First-principles data

According to r²SCAN+rVV10, Ag(100) (Fm-3m) on MgF$_2$(100) (P4$_2$/mnm) has a smallest cross-interface atomic separation of 2.55 Å and an interfacial dipole energy of -0.0436 eV.
According to r²SCAN+rVV10, CoCr$_2$O$_4$(111) (Fd-3m) on MoSe$_2$(0001) (P6$_3$/mmc) has a smallest cross-interface atomic separation of 2.64 Å and an interfacial dipole energy of 0.43 eV.
According to r²SCAN+rVV10, CoSi(111) (P2$_1$3) on ZrGeTe$_4$(010) (Cmc2$_1$) has a smallest cross-interface atomic separation of 2.42 Å and an interfacial dipole energy of 0.46 eV.
At the r²SCAN+rVV10 level, C(100) (Fd-3m) on Bi$_2$TeO$_6$(010) (Cmce) shows a smallest cross-interface atomic separation of 1.22 Å.
According to r²SCAN+rVV10, Ta$_5$Ge$_3$(110) (I4/mcm) on HfO$_2$(100) (P4$_2$/nmc) has a smallest cross-interface atomic separation of 2.00 Å and an interfacial dipole energy of 1.21 eV.
At the r²SCAN+rVV10 level, P-3m1 CaMg2Bi2(0001) on Pn-3m SiC2N4(111) shows a smallest cross-interface atomic separation of 2.12 Å.
At the r²SCAN+rVV10 level, In(101) (I4/mmm) on AlInP$_2$(100) (P-4m2) [zincblende (110)] shows a smallest cross-interface atomic separation of 2.56 Å and an interfacial dipole energy of -0.851 eV.
According to r²SCAN+rVV10, Fm-3m Pt(110) on Pnma SrTa2O6(100) has a smallest cross-interface atomic separation of 2.00 Å and an interfacial dipole energy of 0.877 eV.
At the r²SCAN+rVV10 level, ZrB$_{12}$(110) (Fm-3m) on LaAlO$_3$(11-20) (R-3c) shows a smallest cross-interface atomic separation of 1.44 Å and an interfacial dipole energy of 1.49 eV.
According to r²SCAN+rVV10, Sc$_3$InN(100) (Pm-3m) on Ba$_2$ZnAs$_2$(110) (Ibam), coincidence cell 2 has a smallest cross-interface atomic separation of 2.70 Å and an interfacial dipole energy of 1.96 eV.
At the r²SCAN+rVV10 level, TiSi$_2$(111) (Fddd) on SnO(001) (P4/nmm) shows a smallest cross-interface atomic separation of 2.88 Å and an interfacial dipole energy of 0.61 eV.
According to r²SCAN+rVV10, P63/mmc Zn(0001) on I41/amd YVO4(100) has a smallest cross-interface atomic separation of 2.09 Å and an interfacial dipole energy of -0.16 eV.